| Compound | Symmetry | System | Method | Remark | Result |
|---|---|---|---|---|---|
| hexagonal ZnSr2As2 | P-6m2, #187 | - | r²SCAN+rVV10 | - | bulk modulus 43 GPa |
| orthorhombic Al4GaP5 | Imm2, #44 | vacant P site, 2b lattice site, (x, y, z) = (0, 0.5, 0.75), growth limit where this defect forms most easily | r²SCAN with HSE06 band edges | further charges may be stable | formation energy with Fermi level at valence band top (charge -3) 10.03 eV |
| rhombohedral Ti4CrS8 | R-3m, #166 | - | DFT-r2SCAN | - | site moments (Cr) 3.25 μB |
| L21 SnCo2Lu | - | (1 1 0) face | DFT-r2SCAN | on (110), N next to Lu, H to Co and Lu | barrier to splitting adsorbed NH3 in r2SCAN 0.88 eV; transition-state energy for splitting NH3 in r2SCAN -0.19 eV |
| monoclinic Ag3NaFr4S4 | C2/m, #12 | pressure: 4 GPa | DFT-HSE06 | - | calculated band gap 2.83 eV |
| Hf3CuCo2 | P-3m1 | - | PET-OMat-S (machine-learned potential) | - | shear modulus (Hill average) 45.23 GPa; Young's modulus (Hill average) 122.9 GPa; elastic constant C11 207.0 GPa; elastic constant C12 116.5 GPa; elastic constant C13 113.5 GPa; elastic constant C33 204.6 GPa |
| tetragonal Co5HfSc4 | P4/mmm, #123 | - | DFT-r2SCAN | - | shear modulus 69.9 GPa; Young's modulus 173 GPa; Poisson ratio 0.24; density 6.97 g/cm³; hydrostatic bulk modulus 111 GPa; universal anisotropy index 0.03 |
| rhombohedral Zn3Al | R-3m, #166 | - | DFT-PBEsol | - | density of states within about 0.2 eV of the Fermi level 0.287 states/eV per atom; mean Fermi velocity 13.72 10⁵ m/s |
| orthorhombic Pt2Ba7Na3 | Cmmm, #65 | - | DFT-r2SCAN | - | colour CIELAB (L*) 77; colour CIELAB (a*) 4; colour CIELAB (b*) 28; colour CIELAB (C*) 29 |
| orthorhombic Co2FeB | Pnma, #62 | - | DFT-r2SCAN | - | volume 9.5 Å³/atom |
| Mn2CoRu | P4/mmm | - | DFT-r2SCAN | - | reflectance (450 nm) 56 %; reflectance (550 nm) 55 %; reflectance (633 nm) 54 %; reflectance (650 nm) 54 % |
| trigonal ZnAgLaAs2 | P3m1, #156 | - | DFT-HSE06 | - | calculated band gap 0.82 eV |
| tetragonal Ru5WSc2B2 | P4/mbm, #127 | - | DFT-r2SCAN | - | states at Fermi level with spin-orbit coupling 0.60 per eV per atom; cohesive energy with spin-orbit coupling 6.42 eV/atom |
| cubic AlCaF6 | Fm-3m, #225 | - | DFT-HSE06 | - | Poisson's ratio (Hill average) 0.350 |
| amorphous Si79Zr21 oxynitride with 50% N | - | - | r²SCAN+rVV10 | a learned potential made the glass | density 3.369 g/cm³; Young's modulus 139.031 GPa; mean coordination of the cations 4.360; mean bond length 1.814 Å; formation energy -2.057 eV/atom |
| tetragonal Zr8N5 | P-4m2, #115 | - | DFT-r2SCAN | - | plasma energy (a) 2.8 eV; plasma energy (c) 3.8 eV |
| crystalline MoV on an a-HfSiO4 substrate, with 2 interfacial O atoms per nm² | - | - | r²SCAN with HSE06 band edges | a learned potential made the glass; doubtful | hole barrier 4.607 eV |
| tetragonal Sn6Ni4Y | I-42m, #121 | (0 0 1) face, film 9.3 angstroms in thickness | HSE12s | - | density of states within about 0.2 eV of the Fermi level 0.413 states/eV per atom |
| orthorhombic Zr2HfN4 | Cmcm, #63 | conduction electrons | HSE06 with spin–orbit coupling | - | Seebeck coefficient at 600 K (doping 1e+18 per cm³) -539 μV/K; Seebeck coefficient at 600 K (doping 1e+19 per cm³) -348 μV/K; Seebeck coefficient at 600 K (doping 1e+20 per cm³) -164 μV/K; Seebeck coefficient at 600 K (doping 1e+21 per cm³) -43 μV/K |
| grossite (Al4CaO7) | - | - | GW (G0W0 from r²SCAN) | - | calculated least direct gap 7.25 eV; quasiparticle weight at valence top 0.80; quasiparticle weight at conduction bottom 0.87 |
| hexagonal NiTaP | P63/mmc, #194 | at the lattice parameters of HfNiP | PBEsol+DMFT | - | calculated band gap 0.00 eV |
| TaSi2 contact to N-terminated diamond(001) | - | - | r²SCAN with HSE06 band edges | this method failed its lab check | electron barrier 3.03 eV; hole barrier 2.27 eV |
| cubic TiMnSr2O6 | Fm-3m, #225 | - | r²SCAN+rVV10 | - | volume 11.3 Å³/atom |
| LaCd(111) deposited on Cu3Sn(100) | - | - | r²SCAN+rVV10 | - | work of separation 2.02 J/m²; shortest distance across 2.62 Å; contact potential -1.12 eV |